Calculations on Sc<sub>2</sub>AlN<sub>3</sub> (I4/mmm) (at 1.5 gigapascals) with DFT-HSE06 yield a computed direct gap E<sub>g</sub>,dir of 1.449 eV. With DFT-r2SCAN, we obtain for LiHf<sub>2</sub>Ti (P4/mmm) a frequency of the lowest Γ-point optical mode (negative values denote imaginary frequencies) of 78.92 cm^-1. Calculations on V<sub>3</sub>W<sub>5</sub> (Im-3m) (biaxially strained by -0.75% in the (110) plane) with DFT-HSE06 yield a computed E<sub>g</sub> of 0.00 eV. Calculations on Ba<sub>2</sub>NCl (R-3m) with r2SCAN+rVV10 yield a computed minimum direct band gap of 1.17 eV. With DFT-r2SCAN, we obtain for Sc<sub>3</sub>Ag<sub>2</sub>Zn<sub>4</sub> (C2/m) a zz component of the Ag electric-field-gradient tensor in its principal axis system of 13.3 ×10²¹ V/m² and an asymmetry parameter of the electric field gradient at Ag of 0.01. With DFT-r2SCAN, we obtain for quartz-type aluminum arsenate a G of 27 GPa and an E of 65 GPa. Calculations on Fr2NaLiSe2 (P-4m2) (on the lattice of Fr2NaLiTe2) with DFT-PBEsol yield an average nearest-neighbour interatomic distance of 3.201 Å and an average Se-site bond length (4 nearest neighbors) of 2.939 Å. Calculations on Sc<sub>2</sub>CoCu (P4/mmm) with DFT-r2SCAN yield a maximum ρλ over the transport axes of 10.8 ×10⁻¹⁶ Ω m² and a transport spin polarisation of 52 %. With DFT-r2SCAN, we obtain for SrAlON (Pca2<sub>1</sub>) a zz component of the Sr electric-field-gradient tensor in its principal axis system of -9.99 ×10²¹ V/m², an asymmetry parameter of the electric field gradient at Sr of 0.35, an absolute value of the nuclear quadrupole coupling constant of strontium of 73.7 MHz, a position of the highest-frequency peak in the strontium NQR spectrum of 12.2 MHz, a zz component of the Al electric-field-gradient tensor in its principal axis system of 1.91 ×10²¹ V/m² and an asymmetry parameter of the electric field gradient at Al of 0.71. Calculations on Y(NO<sub>3</sub>)<sub>3</sub> (yttrium nitrate) (P2<sub>1</sub>/c) with r2SCAN+rVV10 yield a bulk modulus of 28 GPa. With DFT-r2SCAN, we obtain for Nb<sub>2</sub>WFe (P4/mmm) an imaginary part of the dielectric constant due to interband transitions at 3 eV of 20 and an imaginary part of the dielectric constant due to interband transitions at 5 eV of 16. Calculations on the (010) surface of Gd<sub>2</sub>Ti<sub>2</sub>O<sub>7</sub> (gadolinium titanate) (Cmc2<sub>1</sub>) (O termination above Gd) with DFT-r2SCAN yield an E<sub>surf</sub> of 0.73 J m⁻². Calculations on Mg<sub>3</sub>ZnSe<sub>4</sub> (R-3m) with DFT-r2SCAN yield a unit cell dimension a of 3.844 Å, a cell parameter along the c axis of 37.64 Å, a mass density of 4.698 g cm⁻³ and an average nearest-neighbour interatomic distance of 2.708 Å. Calculations on VFeAu (I4mm) with DFT-r2SCAN yield a reflectance at 450 nm of 51 %, a reflectance at 550 nm of 59 %, a reflectance at 633 nm of 57 % and a reflectance at 650 nm of 56 %. Calculations on GeI2 on MoSi2N4 with r2SCAN+rVV10 with HSE06 band edges yield an electron barrier from MoSi<sub>2</sub>N<sub>4</sub> into GeI<sub>2</sub> of 0.0101 eV. With DFT-r2SCAN, we obtain for LiIn (Pm-3m) a computed E<sub>g</sub> of 0.00 eV.